We ran r2SCAN+U on monoclinic O9Ti3V2 in C2/c, #15 and found that its unit cell volume is 581.3 Å³, its number of formula units Z is 4 and its volume per atom is 10.38 Å³.